Calculated properties

- Cs<sub>2</sub>SrNb<sub>2</sub>O<sub>7</sub> (space group #12): r²SCAN mean Bader charge (Cs) 0.85 e, mean Bader charge (Sr) 1.65 e, mean Bader charge (Nb) 2.84 e, mean Bader charge (O) -1.29 e
- YPt4Au8 (space group I4/mmm): r²SCAN mean Bader charge (Y) 2.03 e, mean Bader charge (Pt) -0.21 e, mean Bader charge (Au) -0.15 e
- SrPdZn<sub>2</sub>Si (space group #44): r²SCAN mean Bader charge (Sr) 1.39 e, mean Bader charge (Pd) -0.83 e, mean Bader charge (Zn) -0.10 e, mean Bader charge (Si) -0.35 e
- C3H7NO2S (space group P212121): r²SCAN+rVV10 mean Bader charge (C) 0.66 e, mean Bader charge (H) 0.26 e, mean Bader charge (O) -1.29 e, mean Bader charge (N) -1.18 e, mean Bader charge (S) -0.05 e
- Fe<sub>3</sub>Rh<sub>4</sub>Zn (space group #47): r²SCAN mean Bader charge (Fe) 0.71 e, mean Bader charge (Rh) -0.63 e, mean Bader charge (Zn) 0.42 e
- Sr<sub>2</sub>PdMoO<sub>6</sub> (space group #12): r²SCAN mean Bader charge (Sr) 1.63 e, mean Bader charge (Pd) 0.92 e, mean Bader charge (Mo) 2.84 e, mean Bader charge (O) -1.17 e
- Ba<sub>6</sub>IrP<sub>2</sub>I<sub>3</sub> (space group #12): r²SCAN+rVV10 mean Bader charge (Ba) 1.30 e, mean Bader charge (Ir) -1.67 e, mean Bader charge (P) -1.85 e, mean Bader charge (I) -0.81 e
- GdZnSn<sub>2</sub> (space group #129): r²SCAN mean Bader charge (Gd) 1.40 e, mean Bader charge (Zn) -0.18 e, mean Bader charge (Sn) -0.61 e
- La<sub>2</sub>Cu<sub>4</sub>Ge<sub>3</sub>Si (space group #115): r²SCAN mean Bader charge (La) 1.53 e, mean Bader charge (Cu) -0.29 e, mean Bader charge (Ge) -0.54 e, mean Bader charge (Si) -0.29 e
- LiCo<sub>2</sub>TeO<sub>6</sub> (space group #1): r²SCAN+U mean Bader charge (Li) 0.91 e, mean Bader charge (Co) 1.58 e, mean Bader charge (Te) 3.38 e, mean Bader charge (O) -1.24 e
- KTeOF3 (space group P42/n): r²SCAN mean Bader charge (K) 0.91 e, mean Bader charge (Te) 2.60 e, mean Bader charge (O) -1.21 e, mean Bader charge (F) -0.77 e
- YAu2In3 (space group Pmc21): r²SCAN mean Bader charge (Y) 1.75 e, mean Bader charge (Au) -1.36 e, mean Bader charge (In) 0.32 e
- MgHfZr<sub>2</sub>C (space group #123): r²SCAN mean Bader charge (Mg) 1.42 e, mean Bader charge (Hf) 0.19 e, mean Bader charge (Zr) 0.58 e, mean Bader charge (C) -2.78 e
- RbCdAsO<sub>4</sub> (space group #11): r²SCAN mean Bader charge (Rb) 0.89 e, mean Bader charge (Cd) 1.35 e, mean Bader charge (As) 2.74 e, mean Bader charge (O) -1.25 e
- EuZnB<sub>5</sub>O<sub>10</sub> (space group #14): r²SCAN mean Bader charge (Eu) 2.20 e, mean Bader charge (Zn) 1.43 e, mean Bader charge (B) 2.43 e, mean Bader charge (O) -1.58 e
- Ca<sub>2</sub>PdPt<sub>3</sub>Zn<sub>4</sub> (space group #115): r²SCAN mean Bader charge (Ca) 1.47 e, mean Bader charge (Pd) -0.51 e, mean Bader charge (Pt) -1.24 e, mean Bader charge (Zn) 0.32 e
- Sc<sub>4</sub>CuAg (space group #216): r²SCAN mean Bader charge (Sc) 1.24 e, mean Bader charge (Cu) -2.42 e, mean Bader charge (Ag) -1.88 e
- KPbAcCl<sub>6</sub> (space group #102): r²SCAN+rVV10 mean Bader charge (K) 0.86 e, mean Bader charge (Pb) 1.37 e, mean Bader charge (Ac) 2.28 e, mean Bader charge (Cl) -0.75 e
- ScTiGa (space group #129): r²SCAN mean Bader charge (Sc) 1.50 e, mean Bader charge (Ti) 0.60 e, mean Bader charge (Ga) -2.10 e
- C<sub>10</sub>H<sub>12</sub>Se<sub>4</sub> (space group #14): r²SCAN+rVV10 mean Bader charge (C) -0.23 e, mean Bader charge (H) 0.05 e, mean Bader charge (Se) 0.42 e
- Be<sub>3</sub>Mn<sub>4</sub>Ge<sub>3</sub>O<sub>12</sub>S (space group #218): r²SCAN+U mean Bader charge (Be) 1.77 e, mean Bader charge (Mn) 1.47 e, mean Bader charge (Ge) 2.47 e, mean Bader charge (O) -1.44 e, mean Bader charge (S) -1.30 e
- NdMg<sub>2</sub>Ni<sub>9</sub> (space group #166): r²SCAN mean Bader charge (Nd) 1.49 e, mean Bader charge (Mg) 1.59 e, mean Bader charge (Ni) -0.52 e
- PbGe(PO<sub>4</sub>)<sub>2</sub> (space group #15): r²SCAN mean Bader charge (Pb) 1.58 e, mean Bader charge (Ge) 2.70 e, mean Bader charge (P) 3.89 e, mean Bader charge (O) -1.51 e
- MgAu<sub>6</sub>Zn<sub>6</sub> (space group #191): r²SCAN mean Bader charge (Mg) 1.65 e, mean Bader charge (Au) -0.71 e, mean Bader charge (Zn) 0.44 e
- PrRh2Si2 (space group I4/mmm): r²SCAN mean Bader charge (Pr) 1.60 e, mean Bader charge (Rh) -0.98 e, mean Bader charge (Si) 0.18 e
- Tl<sub>2</sub>MoO<sub>2</sub>F<sub>4</sub> (space group #40): r²SCAN mean Bader charge (Tl) 0.90 e, mean Bader charge (Mo) 2.93 e, mean Bader charge (O) -0.90 e, mean Bader charge (F) -0.73 e
- YSnBi<sub>2</sub> (space group #123): r²SCAN+rVV10 mean Bader charge (Y) 1.55 e, mean Bader charge (Sn) -0.09 e, mean Bader charge (Bi) -0.73 e
- Sc<sub>2</sub>Pd<sub>9</sub>Zn (space group #123): r²SCAN mean Bader charge (Sc) 1.66 e, mean Bader charge (Pd) -0.43 e, mean Bader charge (Zn) 0.54 e
- Y<sub>2</sub>CuIn<sub>3</sub> (space group #8): r²SCAN mean Bader charge (Y) 1.55 e, mean Bader charge (Cu) -0.71 e, mean Bader charge (In) -0.80 e
- Ti<sub>2</sub>Cu<sub>3</sub>Si (space group #194): r²SCAN mean Bader charge (Ti) 1.24 e, mean Bader charge (Cu) -0.62 e, mean Bader charge (Si) -0.60 e
- In4Ga3Sn2 (space group C2/c): r²SCAN mean Bader charge (In) 0.12 e, mean Bader charge (Ga) -0.08 e, mean Bader charge (Sn) -0.11 e
- ZnThN<sub>2</sub> (space group #166): r²SCAN mean Bader charge (Zn) 0.83 e, mean Bader charge (Th) 2.53 e, mean Bader charge (N) -1.68 e